DFT results

[r²SCAN] NbO-type molybdenum mononitride (remark: metallic, and in good metals electrons carry most of the heat): electronic thermal conductivity κe at 300 K estimated using the Wiedemann-Franz law = 29 W/(m·K), K/μ = 1.61, longitudinal wave speed cL = 8.74 km s⁻¹, S-wave velocity VS = 5.10 km s⁻¹, mean acoustic wave velocity = 5.66 km s⁻¹, Debye temperature θD = 747 K, minimum lattice thermal conductivity = 2.1 W/(m·K)
[r²SCAN] Hf3ZrIn2C2 (P3m1) (remark: metallic, and in good metals electrons carry most of the heat): electronic thermal conductivity κe at 300 K estimated using the Wiedemann-Franz law = 55 W/(m·K), K/μ = 1.38, longitudinal wave speed cL = 5.10 km s⁻¹, S-wave velocity VS = 3.10 km s⁻¹, mean acoustic wave velocity = 3.42 km s⁻¹, Debye temperature θD = 390 K, minimum lattice thermal conductivity = 0.92 W/(m·K)
[r²SCAN] V7Ru (#229) (remark: metallic, and in good metals electrons carry most of the heat): electronic thermal conductivity κe at 300 K estimated using the Wiedemann-Franz law = 21 W/(m·K), longitudinal wave speed cL = 5.93 km s⁻¹, minimum lattice thermal conductivity = 1.0 W/(m·K)
[r²SCAN] MgNiZn (#74) (remark: metallic, and in good metals electrons carry most of the heat): electronic thermal conductivity κe at 300 K estimated using the Wiedemann-Franz law = 91 W/(m·K), K/μ = 1.93, longitudinal wave speed cL = 5.59 km s⁻¹, S-wave velocity VS = 3.10 km s⁻¹, mean acoustic wave velocity = 3.45 km s⁻¹, Debye temperature θD = 425 K, minimum lattice thermal conductivity = 1.1 W/(m·K)
[r²SCAN] CaZnIn3 (I4mm) (remark: metallic, and in good metals electrons carry most of the heat): electronic thermal conductivity κe at 300 K estimated using the Wiedemann-Franz law = 57 W/(m·K), K/μ = 1.79, longitudinal wave speed cL = 3.81 km s⁻¹, S-wave velocity VS = 2.15 km s⁻¹, mean acoustic wave velocity = 2.40 km s⁻¹, Debye temperature θD = 245 K, minimum lattice thermal conductivity = 0.53 W/(m·K)
[r²SCAN] VIr3 (#221), 300 K (remark: metallic, and in good metals electrons carry most of the heat; the lattice part leaves out scattering by electrons, so may be too high): electronic thermal conductivity κe at 300 K estimated using the Wiedemann-Franz law = 67 W/(m·K), lattice thermal conductivity = 13 W/(m·K), phonon thermal conductivity of the isotopically pure crystal = 13 W/(m·K), κph with boundary scattering for 100 nm grains = 10 W/(m·K), phonon thermal diffusivity = 4.5 mm²/s, volumetric heat capacity at constant volume = 2.84 MJ/(m³ K), anharmonic phonon linewidth as a percentage of phonon frequency (weighted by heat capacity) = 0.91
[r²SCAN] beta-tungsten monoboride (remark: metallic, and in good metals electrons carry most of the heat): electronic thermal conductivity κe at 300 K estimated using the Wiedemann-Franz law = 56 W/(m·K), K/μ = 1.73, longitudinal wave speed cL = 6.40 km s⁻¹, S-wave velocity VS = 3.66 km s⁻¹, mean acoustic wave velocity = 4.06 km s⁻¹, Debye temperature θD = 555 K, minimum lattice thermal conductivity = 1.6 W/(m·K) [expt.: WB (I41/amd): Debye temperature = 391 K (calorimetric, low-temperature specific heat)]
[r²SCAN] Mn3Pt (#115), 300 K (remark: metallic, and in good metals electrons carry most of the heat; the lattice part leaves out scattering by electrons, so may be too high): Wiedemann–Franz estimate of the electron thermal conductivity in PBEsol at 300 K = 8.2 W/(m·K), lattice thermal conductivity = 6.7 W/(m·K), phonon thermal conductivity of the isotopically pure crystal = 6.8 W/(m·K), κph with boundary scattering for 100 nm grains = 5.3 W/(m·K), phonon thermal diffusivity = 2.5 mm²/s, volumetric heat capacity at constant volume = 2.68 MJ/(m³ K), anharmonic phonon linewidth as a percentage of phonon frequency (weighted by heat capacity) = 1.3
[r²SCAN] Pt5TlSi (#123) (remark: metallic, and in good metals electrons carry most of the heat): electronic thermal conductivity κe at 300 K estimated using the Wiedemann-Franz law = 41 W/(m·K), K/μ = 3.43, longitudinal wave speed cL = 4.04 km s⁻¹, S-wave velocity VS = 1.85 km s⁻¹, mean acoustic wave velocity = 2.09 km s⁻¹, Debye temperature θD = 245 K, minimum lattice thermal conductivity = 0.67 W/(m·K)
[r²SCAN] Ir5Sn7 (#107), 300 K (remark: metallic, and in good metals electrons carry most of the heat; the lattice part leaves out scattering by electrons, so may be too high): electronic thermal conductivity κe at 300 K estimated using the Wiedemann-Franz law = 12 W/(m·K), intragranular κ_lat along the a axis (grain size 100 nm) = 1.8 W/(m·K), b-axis κph within one 100 nm crystallite = 1.8 W/(m·K), lattice thermal conductivity along the c axis within a single 100 nm grain = 1.7 W/(m·K)
[r²SCAN+rVV10] Pt2Te3 (#166), 300 K (remark: metallic, and in good metals electrons carry most of the heat; the lattice part leaves out scattering by electrons, so may be too high): electronic thermal conductivity at 300 K from the Wiedemann–Franz law (r2SCAN) = 27 W/(m·K), lattice thermal conductivity = 10 W/(m·K), phonon thermal conductivity of the isotopically pure crystal = 11 W/(m·K), κph with boundary scattering for 100 nm grains = 6.6 W/(m·K), phonon thermal diffusivity = 6.2 mm²/s, volumetric heat capacity at constant volume = 1.67 MJ/(m³ K), anharmonic phonon linewidth as a percentage of phonon frequency (weighted by heat capacity) = 0.44
[r²SCAN] La2Rh2Ga (#64) (remark: metallic, and in good metals electrons carry most of the heat): electronic thermal conductivity κe at 300 K estimated using the Wiedemann-Franz law = 4.6 W/(m·K), K/μ = 7.93, longitudinal wave speed cL = 3.44 km s⁻¹, S-wave velocity VS = 1.13 km s⁻¹, mean acoustic wave velocity = 1.29 km s⁻¹, Debye temperature θD = 137 K, minimum lattice thermal conductivity = 0.40 W/(m·K)